Calculations on electrons in CaVF7 (space group P21/m) with r2SCAN + SOC (remark: The electrons are so heavy that they may hop rather than move in bands, which the calculation assumes) yield an absolute Seebeck coefficient S(T = 300 K) at doping level N = 1e+18 cm⁻³ of -796 μV K⁻¹, an absolute Seebeck coefficient S(T = 300 K) at doping level N = 1e+19 cm⁻³ of -598 μV K⁻¹, an absolute Seebeck coefficient S(T = 300 K) at doping level N = 1e+20 cm⁻³ of -400 μV K⁻¹ and an absolute Seebeck coefficient S(T = 300 K) at doping level N = 1e+21 cm⁻³ of -210 μV K⁻¹. Calculations on positive charge carriers (holes) in Sr2BiV3O11 (space group P-1, #2) with r2SCAN + SOC (remark: The holes are so heavy that they may hop rather than move in bands, which the calculation assumes) yield an absolute Seebeck coefficient S(T = 300 K) at doping level N = 1e+18 cm⁻³ of 680 μV K⁻¹, an absolute Seebeck coefficient S(T = 300 K) at doping level N = 1e+19 cm⁻³ of 481 μV K⁻¹, an absolute Seebeck coefficient S(T = 300 K) at doping level N = 1e+20 cm⁻³ of 284 μV K⁻¹ and an absolute Seebeck coefficient S(T = 300 K) at doping level N = 1e+21 cm⁻³ of 88 μV K⁻¹. Calculations on n-type carriers in AgAl5Se8 (space group P-42m, #111) with HSE06 + SOC yield an absolute Seebeck coefficient S(T = 300 K) at doping level N = 1e+18 cm⁻³ of -313 μV K⁻¹, an absolute Seebeck coefficient S(T = 300 K) at doping level N = 1e+19 cm⁻³ of -149 μV K⁻¹, an absolute Seebeck coefficient S(T = 300 K) at doping level N = 1e+20 cm⁻³ of -87 μV K⁻¹ and an absolute Seebeck coefficient S(T = 300 K) at doping level N = 1e+21 cm⁻³ of -40 μV K⁻¹. Calculations on electrons in Hf2N2Se (space group P63/mmc) with HSE06 + SOC yield an absolute Seebeck coefficient S(T = 300 K) at doping level N = 1e+18 cm⁻³ of -445 μV K⁻¹, an absolute Seebeck coefficient S(T = 300 K) at doping level N = 1e+19 cm⁻³ of -252 μV K⁻¹, an absolute Seebeck coefficient S(T = 300 K) at doping level N = 1e+20 cm⁻³ of -92 μV K⁻¹ and an absolute Seebeck coefficient S(T = 300 K) at doping level N = 1e+21 cm⁻³ of -23 μV K⁻¹. Calculations on positive charge carriers (holes) in TlHP2O7 (space group P2_1/c, #14) with HSE06 + SOC (remark: The holes are so heavy that they may hop rather than move in bands, which the calculation assumes) yield an absolute Seebeck coefficient S(T = 300 K) at doping level N = 1e+18 cm⁻³ of 746 μV K⁻¹, an absolute Seebeck coefficient S(T = 300 K) at doping level N = 1e+19 cm⁻³ of 547 μV K⁻¹, an absolute Seebeck coefficient S(T = 300 K) at doping level N = 1e+20 cm⁻³ of 349 μV K⁻¹ and an absolute Seebeck coefficient S(T = 300 K) at doping level N = 1e+21 cm⁻³ of 153 μV K⁻¹. Calculations on n-type carriers in barium orthothiosilicate (space group Pnma, #62) with HSE06 + SOC yield an absolute Seebeck coefficient S(T = 300 K) at doping level N = 1e+18 cm⁻³ of -539 μV K⁻¹, an absolute Seebeck coefficient S(T = 300 K) at doping level N = 1e+19 cm⁻³ of -342 μV K⁻¹ and an absolute Seebeck coefficient S(T = 300 K) at doping level N = 1e+20 cm⁻³ of -158 μV K⁻¹. With HSE06 + SOC, we obtain for positive charge carriers (holes) in tin(II) oxide (space group Pmn2_1, #31) an absolute Seebeck coefficient S(T = 300 K) at doping level N = 1e+18 cm⁻³ of 547 μV K⁻¹, an absolute Seebeck coefficient S(T = 300 K) at doping level N = 1e+19 cm⁻³ of 350 μV K⁻¹, an absolute Seebeck coefficient S(T = 300 K) at doping level N = 1e+20 cm⁻³ of 160 μV K⁻¹ and an absolute Seebeck coefficient S(T = 300 K) at doping level N = 1e+21 cm⁻³ of 41 μV K⁻¹.